Calculated properties

Pb3AtBr5 (C2/m) was studied in r²SCAN+rVV10, where its formation enthalpy equals -0.90 eV/atom.
Fm-3m MgSe(100) on Pnma PbBr2(001) was studied in r²SCAN+rVV10, where its work per unit area to separate the interface into two free surfaces equals 0.37 J/m², its shortest distance across the interface equals 2.73 Å and its interface dipole potential equals 0.11 eV.
CsBr2F (P4/mmm) was studied in r²SCAN+rVV10, where its distance to the convex hull equals 11 meV/atom, its atomization energy per atom equals 2.67 eV/atom and its D_calc equals 4.02 g/cm^3.
Within r²SCAN+U, NiHfF6 (R-3) is found to have a B0 of 15 GPa.
Sc3Mg2Zr2 (Cmmm) was studied in r2SCAN meta-GGA, where its Sc 3d electron count per atom (filled states) equals 1.9, its DOS-weighted average of E − EF over occupied Sc 3d states equals -1.01 eV, its Zr 4d electron count per atom (filled states) equals 3.4 and its DOS-weighted average of E − EF over occupied Zr 4d states equals -1.33 eV.
K2EuNb5O15 (Pbam) was studied in r2SCAN meta-GGA, where its atomic volume equals 13.4 A^3/atom.
Within r2SCAN meta-GGA, Rb2Mo3O9(SeO3) (R3m) is found to have a net magnetization of 0.00 μ_B/atom.
Within r2SCAN meta-GGA, Al2CO (aluminium monoxycarbide) (P-4m2) is found to have an electron Fröhlich parameter αe of 0.768, a conduction-band polaron binding energy of 70 meV, an electron polaron effective mass of 0.34 mₑ, a hole–LO-phonon Fröhlich coupling αh of 1.36, a hole polaron binding energy of 126 meV and a m_pol (holes) of 1.1 mₑ.
Within r2SCAN meta-GGA, Rh2PdB2 (Cc) is found to have a Vzz(Pd) of -4.57 ×10²¹ V/m², a quadrupole asymmetry parameter for palladium of 0.87, a magnitude of e²qQ/h at the Pd site of 72.9 MHz and a highest NQR transition frequency for Pd of 19.7 MHz.
Within r²SCAN+rVV10, RbKSrCl4 (I4mm) is found to have an ab-plane effective electron mass of 0.47 mₑ and an electron effective mass along c of 0.51 mₑ.
Within r2SCAN meta-GGA, Hg replacing B (Hg_B) in RbZn2BO3Cl2 (R32) (substituted fraction x = 1/4) is found to have a net spin magnetic moment per cell of 1 μ_B and a largest local magnetic moment (spin contribution) of 0.510 μ_B.
RaC2O4·H2O (C2/m) was studied in HSE06 hybrid DFT, where its calculated smallest direct band-gap energy Eg,dir equals 5.07 eV, its calculated band gap including spin-orbit coupling equals 4.90 eV and its calculated direct band gap with SOC equals 5.05 eV.
PaOTe (P4/nmm) was studied in r²SCAN+rVV10, where its Pa-projected spin moment magnitude from a calculation with spin-orbit coupling equals 0.57 μ_B and its net spin magnetic moment including spin–orbit interaction equals 0.79 μB per formula unit.
Sn3Se2Cl2 (C2/m) was studied in r²SCAN+rVV10, where its conduction-band effective mass normal to the (001) plane equals 0.15 mₑ, its electron effective mass along the b axis equals 0.24 mₑ and its electron m* (∥ a) equals 0.48 mₑ.
Al replacing Si (Al_Si) in walstromite (BaCa2Si3O9) (2i, frac. coords. 0.38 0.4 0.78, growth conditions minimizing the defect's E_form) was studied in r²SCAN with HSE06 band edges (remark: further charges may be stable), where its formation energy for EF in the middle of the band gap equals -0.06 eV.
Within r2SCAN meta-GGA, the (101) Sm3Si6N11 surface (P4bm) is found to have a surface energy σ of 2.22 J/m².